[SOGGA] ScTi2N3 (space group P-3m1): volume = 10 Å³/atom
[r²SCAN+rVV10] CuInHfTe2Se (space group Cmcm): volume = 25 Å³/atom
[r²SCAN] Pd7Ga2O10 (space group Imm2), spin-restricted: volume = 12 Å³/atom
[r²SCAN] HoWB4 (space group Pbam): volume = 10 Å³/atom
[r²SCAN+rVV10] K2PuI4Br2 (space group C2/m): volume = 40 Å³/atom
[GGA-PBEsol] Fe2Co4ZnSi (space group P4/nmm), 2/2 superlattice: volume = 11 Å³/atom
[PET-OMat-S (machine-learned potential)] Cd2HgS2Te (space group Imm2), +3% biaxial strain in the (010) plane: volume = 31 Å³/atom
[r²SCAN] CuPdAu7 (space group P-31c): volume = 17 Å³/atom
[r²SCAN] YIn2CrS6 (space group R3): volume = 22 Å³/atom
[r²SCAN-L] CrWMo2Pt8 (space group I4/mmm): volume = 15 Å³/atom
[r²SCAN] BaCuScSeS2 (space group Cmcm): volume = 23 Å³/atom
[r²SCAN] Mg2CoZn2Cu (space group C2/m): volume = 14 Å³/atom
[r²SCAN+rVV10] Tl2SiS3 (space group P-1): volume = 26 Å³/atom
[GFN1-xTB (tight binding)] Si5C (space group Imm2): volume = 18 Å³/atom
[GGA-PBEsol] Mg4ZnO5 (space group C2/m): volume = 9 Å³/atom
[r²SCAN] Sc6Pd16Al7 (space group Fm-3m): volume = 16 Å³/atom
[GGA-PBEsol] Ti3MoRu3Co (space group P4mm): volume = 14 Å³/atom
[r²SCAN] BaCaZn17 (space group R3m): volume = 17 Å³/atom
[r²SCAN] Mn3Rh4Sn (space group I4/mmm): volume = 15 Å³/atom
[r²SCAN] NbW5Mo (space group Fmm2): volume = 16 Å³/atom
[r²SCAN+rVV10] Li2In2BiSb (space group P4/nmm): volume = 28 Å³/atom
[GFN1-xTB (tight binding)] GeSi5 (space group P3m1): volume = 22 Å³/atom
[r²SCAN+D3(BJ)] Cs3BO3 (space group P63/m): volume = 29 Å³/atom
[r²SCAN] Cu3Cd2Al (space group P4132): volume = 15 Å³/atom